{"formula": "SrAu2Al3", "sg": "P6/mmm, No. 191", "xc": "DFT-LDA", "unit cell volume [Å³]": 114.1, "number of formula units Z": 1}
{"formula": "Ba7Ca8Ni(O2)16", "sg": "P1, No. 1", "xc": "PBE0", "conventional cell volume (48 atoms) [Å³]": 716.2}
{"formula": "Li2NbVTe4", "sg": "P-6m2, No. 187", "xc": "PET-OMat-S (machine-learned potential)", "unit-cell volume [Å³]": 180.9, "number of formula units Z": 1}
{"formula": "PbS2", "sg": "Pbcn, No. 60", "xc": "r2SCAN meta-GGA", "volume of the conventional unit cell [Å³]": 325.6, "number of atoms in the cell": 12}
{"formula": "IrRh6Cd", "sg": "P4/mmm, No. 123", "xc": "r²SCAN+SOC", "cell volume V (Z = 1) [Å³]": 115.2}
{"formula": "In4Al2N3As3", "sg": "Cm, No. 8", "xc": "SevenNet-l3i5 (machine-learned potential)", "cell volume V [Å³]": 475.5, "number of atoms in the cell": 24}
{"formula": "CaGa7", "sg": "C2/m, No. 12", "xc": "r2SCAN meta-GGA", "cell volume V (16 atoms) [Å³]": 319.0}
{"formula": "HgS", "sg": "Pnma, No. 62", "xc": "r²SCAN+rVV10", "unit cell volume (Z = 4) [Å³]": 196.7}
{"formula": "Ba2Mg6Si2Ge", "sg": "Cm, No. 8", "xc": "PET-OMat-S (machine-learned potential)", "unit-cell volume [Å³]": 1155, "number of formula units Z": 4}
{"formula": "PtSSe", "sg": "Cm, No. 8", "xc": "HSE06+D3", "volume of the unit cell (18 atoms) [Å³]": 358.3}
{"formula": "AlTiO3I", "sg": "R-3, No. 148", "xc": "r2SCAN meta-GGA", "volume of the conventional unit cell (hexagonal axes, 36 atoms) [Å³]": 757.8, "volume per atom [Å³]": 21.05}
{"formula": "CoNiCu3", "sg": "Cm, No. 8", "xc": "MACE-MPA-0 (machine-learned potential)", "volume of the unit cell [Å³]": 349.1, "number of formula units Z": 6}
{"formula": "AuCl", "sg": "P42/ncm, No. 138", "xc": "r²SCAN+D4", "unit cell volume [Å³]": 199.2, "number of atoms in the cell": 8}
{"formula": "Hg2MgBe2Se3Te2", "sg": "Cm, No. 8", "xc": "PET-OMat-S (machine-learned potential)", "unit cell volume [Å³]": 525.2, "number of formula units Z": 2, "volume per atom [Å³]": 26.26}
{"formula": "Zn2SSe", "sg": "P3m1, No. 156", "xc": "MACE-MPA-0 (machine-learned potential)", "unit cell volume [Å³]": 263.5, "number of formula units Z": 3}
{"formula": "RuFeO3", "sg": "R3m", "xc": "DFT (PBE)", "unit cell volume (hexagonal axes) [Å³]": 192.7, "number of formula units Z": 3}
{"formula": "TiNiGe2Si2", "sg": "C2, No. 5", "xc": "PET-OMat-S (machine-learned potential)", "unit cell volume [Å³]": 175.3, "number of formula units Z": 2}
{"formula": "BaSr2PbF8", "sg": "R-3m, No. 166", "xc": "r2SCAN meta-GGA", "volume of the conventional unit cell (hexagonal axes, Z = 3) [Å³]": 624.6}
{"formula": "chalcopyrite CuInTe2", "xc": "r2SCAN meta-GGA", "cell volume V [Å³]": 484.5, "number of atoms in the cell": 16}
{"formula": "BaNdFeO4", "sg": "Pnma, No. 62", "xc": "r²SCAN+U", "unit cell volume (28 atoms) [Å³]": 406.6}
{"formula": "Cs2Ce2Se5", "sg": "Cmce, No. 64", "xc": "r²SCAN+rVV10", "conventional cell volume [Å³]": 1124, "number of formula units Z": 4}
{"formula": "Ti3SnC", "sg": "Pm-3m, No. 221", "xc": "DFT-LDA", "cell volume [Å³]": 72.34, "number of formula units Z": 1}
{"formula": "ordered InP0.5Sb0.5", "sg": "I-42d, No. 122", "xc": "HSE06 hybrid DFT", "unit cell volume [Å³]": 479.6, "number of atoms in the cell": 16}
{"formula": "Ca2LaGaCu2Se6", "sg": "Pm, No. 6", "xc": "r2SCAN meta-GGA", "unit cell volume [Å³]": 286.3, "number of atoms in the cell": 12}
{"formula": "Sc2GaAlO6", "sg": "R3, No. 146", "xc": "DFT (PBEsol)", "unit-cell volume (hexagonal axes) [Å³]": 306.0, "number of formula units Z": 3}
{"formula": "LiIrNiGa", "sg": "Imm2, No. 44", "xc": "PET-OMat-S (machine-learned potential)", "volume of the conventional unit cell [Å³]": 99.64, "number of formula units Z": 2}
{"formula": "K2(AsF6)F", "sg": "C2/m, No. 12", "xc": "r2SCAN meta-GGA", "unit cell volume (Z = 4) [Å³]": 630.8}
{"formula": "Au3AsS3", "sg": "R3c, No. 161", "xc": "r2SCAN meta-GGA", "cell volume V (hexagonal axes) [Å³]": 932.4, "number of formula units Z": 6, "volume per atom [Å³]": 22.20}
{"formula": "BaCaHgSb2", "sg": "Cmc21, No. 36", "xc": "r²SCAN+SOC", "volume of the unit cell (Z = 4) [Å³]": 661.9, "volume per atom [Å³]": 33.09}
{"formula": "Pd4SiGe3", "sg": "Pm", "xc": "PET-MAD-S 1.6 (machine-learned potential)", "cell volume [Å³]": 126.9, "number of formula units Z": 1, "volume per atom [Å³]": 15.86}
{"formula": "Ba2AuSe", "sg": "Pmmn, No. 59", "xc": "r2SCAN meta-GGA", "unit cell volume (Z = 2) [Å³]": 296.0}
{"formula": "In2Ga2BAs5", "sg": "I-4m2", "xc": "r2SCAN meta-GGA", "cell volume V [Å³]": 458.4, "number of atoms in the cell": 20}